Simulation summary

At the DFT (PBEsol) level, the neutral Cl vacancy (V_Cl) (site 2 of 2) in Cs2TaOCl5 (I4mm) (36-atom host supercell, chemical potentials taken from the elemental phases) shows a defect formation energy of 2.78 eV.
At the SevenNet-0 (machine-learned potential) level, a neutral Hf-on-Al antisite (Hf_Al) in HfFe2Al (P4/mmm) (32-atom host supercell, chemical potentials taken from the elemental phases) shows a defect formation energy of 0.14 eV.
According to DFT-LDA, a neutral Re vacancy (site 3 of 4) in Sc3URe8 (P3m1) (36-atom cell, from the pure elements) (remark: doubtful: it includes the strain energy of another functional's geometry) has a defect formation energy of 2.82 eV.
According to DFT (r2SCAN), the neutral N vacancy (V_N) in Sc2GaN (R-3m) (N-rich limit) has a defect formation energy of 4.83 eV.
According to r2SCAN+rVV10, the neutral Au vacancy (V_Au) (site 3 of 5) in TaAu5 (Amm2) (36-atom cell, Ta-rich growth conditions) (remark: doubtful: it includes the strain energy of another functional's geometry) has a defect formation energy of 0.59 eV.
According to DFT (r2SCAN), the neutral Zn vacancy (V_Zn) in defect spinel Zn2Ti3O8 (Zn-rich limit) has a defect formation energy of 6.86 eV.
At the OFR2 level, neutral Li at an interstitial site (Li_i) in ZrW2MoS8 (Cm) (24-atom host supercell, chemical potentials taken from the elemental phases) (remark: doubtful: it includes the strain energy of another functional's geometry) shows a defect formation energy of -2.10 eV.
According to SevenNet-l3i5+D3(BJ) (machine-learned potential), a neutral Ba-on-Sr antisite (Ba_Sr) (next to 6 Ba and 6 Sr) in Ba2Sr7 (P-31m) (27-atom cell, Ba-rich growth conditions) has a defect formation energy of -0.01 eV.
According to hybrid DFT (HSE06), the neutral In vacancy (V_In) in ordered Mg2.5Zn0.5In (C2/m) (32-atom host supercell, chemical potentials taken from the elemental phases) (remark: doubtful: it includes the strain energy of another functional's geometry) has a defect formation energy of 0.74 eV.
According to rev-vdW-DF2, the neutral Ge vacancy (V_Ge) in FeNi6Ge (P4/mmm) (32-atom host supercell, chemical potentials taken from the elemental phases) (remark: doubtful: it includes the strain energy of another functional's geometry) has a defect formation energy of 2.49 eV.
At the DFT (r2SCAN) level, the neutral As vacancy (V_As) in Ba2Mo3As3 (P-6m2) (3j site at (0.49, 0.51, 0), As-rich conditions) shows a defect formation energy of 3.40 eV.
According to DFT (r2SCAN), a neutral As vacancy in Ga4As3N (P-43m) (As-rich) has a defect formation energy of 2.36 eV.
According to DFT (PBEsol), a neutral S-on-Pb antisite (S_Pb) (site 2 of 3) in Pb3SnSSe3 (P1) (32-atom host supercell, chemical potentials taken from the elemental phases) has a defect formation energy of 2.17 eV.
According to DFT (r2SCAN), the neutral Ag vacancy (V_Ag) (5-fold site) in Ba2MgAg3Sn4 (P-4m2) (30-atom host supercell, chemical potentials taken from the elemental phases) has a defect formation energy of 0.82 eV.
According to r2SCAN+rVV10, the neutral Ag vacancy (V_Ag) in Ag3PSe4 (I-42m) (silver-rich environment, lattice site 4d at (x, y, z) = (0, 0.5, 0.25)) (remark: Another defect let the crystal relax to a form that is 10 meV per atom lower, so the crystal is unstable at 0 K) has a defect formation energy of 0.05 eV.
At the SCAN+rVV10 level, a neutral Cu interstitial in In2Al4P5Sb (P3m1) (36-atom cell, from the pure elements) (remark: doubtful: it includes the strain energy of another functional's geometry) shows a defect formation energy of 1.55 eV.
According to hybrid DFT (HSE06), a neutral Y-on-In antisite (Y_In) (next to 6 Rh) in Y2Rh3PdIn2 (P3m1) (32-atom host supercell, chemical potentials taken from the elemental phases) (remark: doubtful: it includes the strain energy of another functional's geometry) has a defect formation energy of -0.41 eV.
At the r2SCAN+rVV10 level, the neutral C vacancy (V_C) (site 1 of 5) in Nb2Si3C5 (P3m1) (40-atom host supercell, chemical potentials taken from the elemental phases) shows a defect formation energy of 2.40 eV.
According to DFT (r2SCAN), the neutral Sn vacancy (V_Sn) in β-CoSn3 (32g site at (0.2, 0.05, 0.04), under Sn-rich conditions) has a defect formation energy of 0.96 eV.
According to DFT (PBEsol), the neutral Sb vacancy (V_Sb) (site 6 of 7) in ordered In0.875Ga0.125As0.125Sb0.875 (Cm) (48-atom host supercell, chemical potentials taken from the elemental phases) (remark: doubtful) has a defect formation energy of 2.41 eV.
At the PET-MAD-S 1.6 (machine-learned potential) level, the neutral Sc vacancy (V_Sc) in MgSc2Al9 (P4/mmm) (48-atom host supercell, chemical potentials taken from the elemental phases) shows a defect formation energy of 2.61 eV.
At the r2SCAN+D3(BJ) level, a neutral In interstitial in Zr6RuIn (R-3) (32-atom cell, from the pure elements) (remark: doubtful: it includes the strain energy of another functional's geometry) shows a defect formation energy of 0.97 eV.
At the hybrid DFT (HSE06) level, the neutral P vacancy (V_P) (site 2 of 4) in ordered Ga0.5Al0.5BP2 (Pm) (64-atom host supercell, chemical potentials taken from the elemental phases) (remark: doubtful: it includes the strain energy of another functional's geometry) shows a defect formation energy of 4.22 eV.
At the rVV10 level, a neutral Zr-on-I antisite (Zr_I) (site 2 of 2) in ZrRuI6 (P31m) (24-atom host supercell, chemical potentials taken from the elemental phases) shows a defect formation energy of 2.80 eV.